Simulation summary

According to MACE-MPA-0 (machine-learned potential), intermetallic Sc<sub>2</sub>NiIn (space group P4/mmm, No. 123) has a unit cell volume of 76.81 Å³, a number of formula units Z of 1 and a volume per atom of 19.20 Å³.

At the r²SCAN level, Hf4Ti2OsRu (space group P4/mmm) shows a cell volume (8 atoms) of 146.8 Å³ and a volume per atom of 18.34 Å³.

At the PET-OMat-S (machine-learned potential) level, HfMoO<sub>8</sub>TiW (space group Pmmm, No. 47) (remark: doubtful: it relaxed to a cell whose proportions differ from the given one's by over 8%) shows a volume of the conventional unit cell of 143.9 Å³ and a number of formula units Z of 1.

According to r²SCAN, BiRh<sub>2</sub>Si<sub>3</sub> (space group P2<sub>1</sub>/m, No. 11) has a volume of the unit cell (Z = 2) of 208.7 Å³ and a volume per atom of 17.39 Å³.

At the SCAN level, the zinc arsenide ZnAs (space group Pbca, No. 61) shows a unit-cell volume (Z = 8) of 306.9 Å³.

According to HSEsol, the barium titanium oxide BaTi<sub>5</sub>O<sub>11</sub> (space group P2<sub>1</sub>/c, No. 14) has a cell volume V of 782.0 Å³, a number of formula units Z of 4 and a volume per atom of 11.50 Å³.

According to AM05, Ti2Mo2C3 (space group C2/m) has a cell volume V (14 atoms) of 155.3 Å³ and a volume per atom of 11.09 Å³.

At the PBEsol level, Rh7Pt2 (space group P-31m) shows a cell volume V of 124.7 Å³ and a number of formula units Z of 1.

According to rVV10, the magnesium boride MgB<sub>4</sub> (space group Pnma, No. 62) has a unit-cell volume (20 atoms) of 179.2 Å³ and a volume per atom of 8.960 Å³.

At the r2SCAN+rVV10 level, Mg<sub>2</sub>OSe (space group P4/nmm, No. 129) shows a volume of the conventional unit cell (8 atoms) of 120.8 Å³.

According to PBEsol, S<sub>2</sub>SeZn<sub>3</sub> (space group Immm, No. 71) has a volume of the conventional unit cell (12 atoms) of 199.6 Å³ and a volume per atom of 16.63 Å³.

According to r2SCAN+rVV10, the sodium plutonium silver antimonide Na<sub>2</sub>PuAgSb<sub>2</sub> (space group Pmc2<sub>1</sub>, No. 26) has a cell volume (Z = 2) of 314.9 Å³ and a volume per atom of 26.24 Å³.

According to SevenNet-0 (machine-learned potential), TiVMoCo (space group Imm2) has a cell volume (8 atoms) of 111.5 Å³ and a volume per atom of 13.94 Å³.

According to SevenNet-l3i5 (machine-learned potential), ScPb2SbO6 (space group I4/mmm) has a cell volume V (Z = 2) of 274.1 Å³.

At the PET-OMat-S (machine-learned potential) level, the scandium uranium cobalt germanide Sc<sub>3</sub>UCo<sub>6</sub>Ge<sub>2</sub> (space group P3m1, No. 156) shows a unit cell volume (12 atoms) of 171.9 Å³.

According to PBEsol, AuBaSbTe<sub>3</sub> (space group P2<sub>1</sub>/m, No. 11) has a unit cell volume of 385.0 Å³, a number of formula units Z of 2 and a volume per atom of 32.08 Å³.